Calculated properties

Crystal  Space group  Theory  Result
MoPt2GeSi2  Pmc21  r2SCAN  unscreened free-electron (Drude) plasma energy 3.58 eV; minimum principal-axis bare plasma energy ħω_p,min 2.51 eV; ħω of the lowest plasmon 20.19 eV; percentage of solar radiation absorbed by an opaque slab 53 %; luminous transmittance T_lum for a 10 nm thin film 24 %; bandwidth of hyperbolic dispersion 0.00 eV
Sc4Co2NiGa  R-3m  r2SCAN  unscreened free-electron (Drude) plasma energy 3.59 eV; minimum principal-axis bare plasma energy ħω_p,min 3.38 eV; ħω of the lowest plasmon 13.84 eV; percentage of solar radiation absorbed by an opaque slab 48 %; luminous transmittance T_lum for a 10 nm thin film 30 %; bandwidth of hyperbolic dispersion 0.00 eV
ZrMnGe2  P4/nmm  r2SCAN  unscreened free-electron (Drude) plasma energy 2.36 eV; minimum principal-axis bare plasma energy ħω_p,min 2.17 eV; ħω of the lowest plasmon 17.56 eV; percentage of solar radiation absorbed by an opaque slab 43 %; luminous transmittance T_lum for a 10 nm thin film 22 %; bandwidth of hyperbolic dispersion 0.00 eV
BaMg2RhIn  P4/mmm  r2SCAN  unscreened free-electron (Drude) plasma energy 3.27 eV; minimum principal-axis bare plasma energy ħω_p,min 3.13 eV; ħω of the lowest plasmon 10.11 eV; percentage of solar radiation absorbed by an opaque slab 57 %; luminous transmittance T_lum for a 10 nm thin film 30 %; bandwidth of hyperbolic dispersion 0.00 eV
TaNb9  P4/mmm  r2SCAN  unscreened free-electron (Drude) plasma energy 8.36 eV; minimum principal-axis bare plasma energy ħω_p,min 7.99 eV; ħω of the lowest plasmon 10.86 eV; localised surface plasmon Q factor (−ε1/ε2) for 633 nm light 0.11; percentage of solar radiation absorbed by an opaque slab 31 %; luminous transmittance T_lum for a 10 nm thin film 24 %
Zr3Si2  P4/mbm  r2SCAN  unscreened free-electron (Drude) plasma energy 3.56 eV; minimum principal-axis bare plasma energy ħω_p,min 3.40 eV; ħω of the lowest plasmon 17.83 eV; percentage of solar radiation absorbed by an opaque slab 47 %; luminous transmittance T_lum for a 10 nm thin film 26 %; bandwidth of hyperbolic dispersion 0.00 eV
Sc2RuAg3  P4/mmm  r2SCAN  unscreened free-electron (Drude) plasma energy 4.95 eV; minimum principal-axis bare plasma energy ħω_p,min 4.02 eV; ħω of the lowest plasmon 9.41 eV; localised surface plasmon Q factor (−ε1/ε2) for 633 nm light 0.28; percentage of solar radiation absorbed by an opaque slab 39 %; luminous transmittance T_lum for a 10 nm thin film 32 %
Ca3Cd2Tl  Cmmm  r2SCAN  unscreened free-electron (Drude) plasma energy 5.87 eV; minimum principal-axis bare plasma energy ħω_p,min 5.64 eV; ħω of the lowest plasmon 8.99 eV; localised surface plasmon Q factor (−ε1/ε2) for 633 nm light 0.69; percentage of solar radiation absorbed by an opaque slab 31 %; luminous transmittance T_lum for a 10 nm thin film 39 %
Sr2ScPd3Sb4  P-4m2  r2SCAN  unscreened free-electron (Drude) plasma energy 3.38 eV; minimum principal-axis bare plasma energy ħω_p,min 1.25 eV; ħω of the lowest plasmon 13.32 eV; percentage of solar radiation absorbed by an opaque slab 55 %; luminous transmittance T_lum for a 10 nm thin film 37 %; bandwidth of hyperbolic dispersion 0.18 eV
HfZrCu4Al2  P-6m2  r2SCAN  unscreened free-electron (Drude) plasma energy 3.76 eV; minimum principal-axis bare plasma energy ħω_p,min 3.66 eV; ħω of the lowest plasmon 14.77 eV; percentage of solar radiation absorbed by an opaque slab 49 %; luminous transmittance T_lum for a 10 nm thin film 21 %; bandwidth of hyperbolic dispersion 0.00 eV
Ni2RhSe4  P-1  r2SCAN  unscreened free-electron (Drude) plasma energy 2.80 eV; minimum principal-axis bare plasma energy ħω_p,min 2.38 eV; ħω of the lowest plasmon 20.91 eV; percentage of solar radiation absorbed by an opaque slab 47 %; luminous transmittance T_lum for a 10 nm thin film 25 %; bandwidth of hyperbolic dispersion 0.00 eV
La4Bi2N  I4/mmm  r²SCAN+rVV10  unscreened free-electron (Drude) plasma energy 2.78 eV; minimum principal-axis bare plasma energy ħω_p,min 2.23 eV; ħω of the lowest plasmon 10.88 eV; percentage of solar radiation absorbed by an opaque slab 59 %; luminous transmittance T_lum for a 10 nm thin film 43 %; bandwidth of hyperbolic dispersion 0.00 eV
Zr3Al3C5  P6_3/mmc  r2SCAN  unscreened free-electron (Drude) plasma energy 3.45 eV; minimum principal-axis bare plasma energy ħω_p,min 0.53 eV; ħω of the lowest plasmon 1.08 eV; interband transition threshold 1.22 eV; transparency bandwidth above the plasmon resonance 0.14 eV; percentage of solar radiation absorbed by an opaque slab 59 %
TiNiPtGa  F-43m  r2SCAN  unscreened free-electron (Drude) plasma energy 3.88 eV; ħω of the lowest plasmon 15.08 eV; percentage of solar radiation absorbed by an opaque slab 48 %; luminous transmittance T_lum for a 10 nm thin film 23 %; ⟨ε2^inter⟩ (800–2500 nm) 28
Ca3Pt4Ge4  Immm  r2SCAN  unscreened free-electron (Drude) plasma energy 4.11 eV; minimum principal-axis bare plasma energy ħω_p,min 2.69 eV; ħω of the lowest plasmon 14.61 eV; localised surface plasmon Q factor (−ε1/ε2) for 633 nm light 0.58; percentage of solar radiation absorbed by an opaque slab 41 %; luminous transmittance T_lum for a 10 nm thin film 43 %
Ca3Pd4Ga4  I-43m  r2SCAN  unscreened free-electron (Drude) plasma energy 3.15 eV; ħω of the lowest plasmon 11.37 eV; localised surface plasmon Q factor (−ε1/ε2) for 633 nm light 1.3; percentage of solar radiation absorbed by an opaque slab 36 %; luminous transmittance T_lum for a 10 nm thin film 47 %; ⟨ε2^inter⟩ (800–2500 nm) 50
Hf3Rh4Zn  R-3m  r2SCAN  unscreened free-electron (Drude) plasma energy 4.60 eV; ħω of the lowest plasmon 12.57 eV; percentage of solar radiation absorbed by an opaque slab 49 %; luminous transmittance T_lum for a 10 nm thin film 39 %; bandwidth of hyperbolic dispersion 0.00 eV; ⟨ε2^inter⟩ (800–2500 nm) 20
Y8As3PTe3  R-3m  r²SCAN+rVV10  unscreened free-electron (Drude) plasma energy 2.72 eV; minimum principal-axis bare plasma energy ħω_p,min 2.11 eV; ħω of the lowest plasmon 15.93 eV; percentage of solar radiation absorbed by an opaque slab 61 %; luminous transmittance T_lum for a 10 nm thin film 61 %; bandwidth of hyperbolic dispersion 0.00 eV
La2Pt4Ge3P  P-4m2  r2SCAN  unscreened free-electron (Drude) plasma energy 4.22 eV; minimum principal-axis bare plasma energy ħω_p,min 2.46 eV; ħω of the lowest plasmon 15.47 eV; percentage of solar radiation absorbed by an opaque slab 45 %; luminous transmittance T_lum for a 10 nm thin film 32 %; bandwidth of hyperbolic dispersion 0.00 eV
Y3Ir2Au  P4/mmm  r2SCAN  unscreened free-electron (Drude) plasma energy 4.98 eV; minimum principal-axis bare plasma energy ħω_p,min 4.86 eV; ħω of the lowest plasmon 12.07 eV; localised surface plasmon Q factor (−ε1/ε2) for 633 nm light 0.68; percentage of solar radiation absorbed by an opaque slab 38 %; luminous transmittance T_lum for a 10 nm thin film 47 %
HfTa2Sn  P21/m  r2SCAN  unscreened free-electron (Drude) plasma energy 3.85 eV; minimum principal-axis bare plasma energy ħω_p,min 2.46 eV; ħω of the lowest plasmon 19.24 eV; percentage of solar radiation absorbed by an opaque slab 45 %; luminous transmittance T_lum for a 10 nm thin film 24 %; bandwidth of hyperbolic dispersion 0.00 eV
ScRuIrSn  F-43m  r2SCAN  unscreened free-electron (Drude) plasma energy 1.60 eV; ħω of the lowest plasmon 14.71 eV; percentage of solar radiation absorbed by an opaque slab 50 %; luminous transmittance T_lum for a 10 nm thin film 25 %; ⟨ε2^inter⟩ (800–2500 nm) 21
Mg3RhZn  Pmmn  r2SCAN  unscreened free-electron (Drude) plasma energy 5.49 eV; minimum principal-axis bare plasma energy ħω_p,min 4.55 eV; ħω of the lowest plasmon 12.17 eV; localised surface plasmon Q factor (−ε1/ε2) for 633 nm light 0.55; percentage of solar radiation absorbed by an opaque slab 30 %; luminous transmittance T_lum for a 10 nm thin film 29 %
nickeline (nickel arsenide)  P6_3/mmc  r2SCAN  unscreened free-electron (Drude) plasma energy 6.65 eV; minimum principal-axis bare plasma energy ħω_p,min 6.53 eV; localised surface plasmon Q factor (−ε1/ε2) for 633 nm light 0.69; percentage of solar radiation absorbed by an opaque slab 33 %; luminous transmittance T_lum for a 10 nm thin film 32 %